{"compound": "GaCrTi2", "space_group": "#123", "method": "r2SCAN", "TMF [K]": 580, "Weiss constant θ [K]": 456, "magnon energy bandwidth [meV]": 381}
{"compound": "PtPdTi2", "space_group": "#123", "method": "r2SCAN", "TMF [K]": 346, "magnon energy bandwidth [meV]": 624}
{"compound": "C14H12Co3N2O12", "space_group": "#2", "method": "r2SCAN+rVV10", "TMF [K]": 114, "Weiss constant θ [K]": -66, "magnon energy bandwidth [meV]": 24, "spin wave stiffness parameter Dsw [meV Å²]": 16, "exchange stiffness A [pJ/m]": 0.05}
{"compound": "La3Y2Ge3", "space_group": "P63/mcm", "method": "r2SCAN", "TMF [K]": 296, "Weiss constant θ [K]": 272, "magnon energy bandwidth [meV]": 879}
{"compound": "CsMnBi", "space_group": "P4/nmm", "method": "r2SCAN", "TMF [K]": 641, "Weiss constant θ [K]": -951, "magnon energy bandwidth [meV]": 69, "min. magnon speed [km s⁻¹]": 6.3}
{"compound": "CrIn3Mg2S8", "space_group": "#166", "method": "r2SCAN", "TMF [K]": 12, "Weiss constant θ [K]": -23, "magnon energy bandwidth [meV]": 3.0, "maximum spin-wave velocity [km s⁻¹]": 2.8, "min. magnon speed [km s⁻¹]": 0.20}
{"compound": "4H hexagonal perovskite barium rhodate", "method": "r2SCAN", "TMF [K]": 540, "Weiss constant θ [K]": 540, "magnon energy bandwidth [meV]": 730}
{"compound": "BaPdO5As", "space_group": "#15", "method": "r2SCAN", "remark": "Some of its fitted couplings may be false, so none of these values can be relied on", "TMF [K]": 83, "Weiss constant θ [K]": -16, "magnon energy bandwidth [meV]": 247, "maximum spin-wave velocity [km s⁻¹]": 110}
{"compound": "Cs2MnS2", "space_group": "Ibam", "method": "r2SCAN", "TMF [K]": 658, "Weiss constant θ [K]": -683}
{"compound": "TiAl2I2Br6", "space_group": "#12", "method": "r2SCAN+U+rVV10", "TMF [K]": 8.2, "Weiss constant θ [K]": -8.3, "magnon energy bandwidth [meV]": 2.1, "maximum spin-wave velocity [km s⁻¹]": 2.1, "min. magnon speed [km s⁻¹]": 0.11}
{"compound": "CrCoSi", "space_group": "Pnma", "method": "r2SCAN", "TMF [K]": 1190, "Weiss constant θ [K]": -1160, "magnon energy bandwidth [meV]": 305, "maximum spin-wave velocity [km s⁻¹]": 71}
{"compound": "PdCuCl6", "space_group": "#12", "method": "r2SCAN+U+rVV10", "TMF [K]": 33, "Weiss constant θ [K]": -33, "magnon energy bandwidth [meV]": 17, "maximum spin-wave velocity [km s⁻¹]": 18}
{"compound": "PdCr2C", "space_group": "#160", "method": "r2SCAN", "TMF [K]": 894, "Weiss constant θ [K]": -672, "magnon energy bandwidth [meV]": 272}
{"compound": "BaV2F8", "space_group": "C2/m", "method": "r2SCAN+U", "TMF [K]": 44, "Weiss constant θ [K]": -21, "magnon energy bandwidth [meV]": 14, "maximum spin-wave velocity [km s⁻¹]": 5.0, "min. magnon speed [km s⁻¹]": 0.57}
{"compound": "La2AlCrO6", "space_group": "C2/m", "method": "r2SCAN+U", "TMF [K]": 14, "Weiss constant θ [K]": -27}
{"compound": "GaGeV8S16", "space_group": "#115", "method": "r2SCAN", "TMF [K]": 429, "Weiss constant θ [K]": -1.5}
{"compound": "VNi4Ga3", "space_group": "P4/mmm", "method": "r2SCAN", "TMF [K]": 214, "Weiss constant θ [K]": 214}
{"compound": "Cs2KCu2Cl6", "space_group": "C2/m", "method": "r2SCAN", "TMF [K]": 43, "Weiss constant θ [K]": 43, "magnon energy bandwidth [meV]": 87}
{"compound": "MnCa2BaSe4", "space_group": "#63", "method": "r2SCAN", "TMF [K]": 179, "Weiss constant θ [K]": -210}
{"compound": "CuCaAs2O7", "space_group": "#14", "method": "r2SCAN+U", "TMF [K]": 34, "Weiss constant θ [K]": -33, "magnon energy bandwidth [meV]": 18, "maximum spin-wave velocity [km s⁻¹]": 12, "min. magnon speed [km s⁻¹]": 1.1}
{"compound": "Ca5MnO6", "space_group": "C2/m", "method": "r2SCAN+U", "TMF [K]": 9.1, "Weiss constant θ [K]": -9.1}
{"compound": "Cr2MnSrO8", "space_group": "#164", "method": "r2SCAN+U", "TMF [K]": 22, "Weiss constant θ [K]": 22}
{"compound": "C16H12MnN8", "space_group": "#15", "method": "r2SCAN+rVV10", "TMF [K]": 9.6, "Weiss constant θ [K]": -9.6, "magnon energy bandwidth [meV]": 0.99, "maximum spin-wave velocity [km s⁻¹]": 1.1}
{"compound": "inverse weberite ZnFeF5·2H2O", "expt.": "ZnFeF5(H2O)2 (phase not stated): Curie-Weiss temperature = -182 K (powder, Curie-Weiss fit 200-300 K, magnetic susceptibility)", "method": "r2SCAN+U", "TMF [K]": 168, "Weiss constant θ [K]": -172, "magnon energy bandwidth [meV]": 17, "maximum spin-wave velocity [km s⁻¹]": 9.7, "min. magnon speed [km s⁻¹]": 1.4}
{"compound": "TiRbI3", "space_group": "#1", "method": "r2SCAN+U+rVV10", "TMF [K]": 283, "Weiss constant θ [K]": -270, "magnon energy bandwidth [meV]": 73}
{"compound": "MgV2O10P2", "space_group": "#1", "method": "r2SCAN+U", "TMF [K]": 21, "Weiss constant θ [K]": 21}
{"compound": "FeLa3SiS7", "space_group": "#173", "method": "r2SCAN", "TMF [K]": 328, "Weiss constant θ [K]": -327, "magnon energy bandwidth [meV]": 58, "maximum spin-wave velocity [km s⁻¹]": 27}
{"compound": "NiTi2", "space_group": "#140", "method": "r2SCAN", "remark": "The state that began with all its spins parallel has lost its moments, and lies 22 meV per spin above this order in r2SCAN, which is far less than parallel spins do in the model. So its spins don't follow the model, and none of these values can be relied on", "TMF [K]": 548, "magnon energy bandwidth [meV]": 440}
{"compound": "Y2CoAgC", "space_group": "P4/mmm", "method": "r2SCAN", "remark": "The state that began with all its spins parallel has lost its moments, and lies 36 meV per spin above this order in r2SCAN, which is far less than parallel spins do in the model. So its spins don't follow the model, and none of these values can be relied on", "TMF [K]": 477, "magnon energy bandwidth [meV]": 648, "maximum spin-wave velocity [km s⁻¹]": 220}
{"compound": "CuNi", "space_group": "#187", "method": "r2SCAN", "TMF [K]": 202, "magnon energy bandwidth [meV]": 408}
{"compound": "Zn2Pt3Ti", "space_group": "#123", "method": "r2SCAN", "TMF [K]": 459, "Weiss constant θ [K]": 455, "magnon energy bandwidth [meV]": 708}
{"compound": "CrAsSe3", "space_group": "Pnma", "method": "r2SCAN+rVV10", "TMF [K]": 244, "Weiss constant θ [K]": 244, "magnon energy bandwidth [meV]": 65}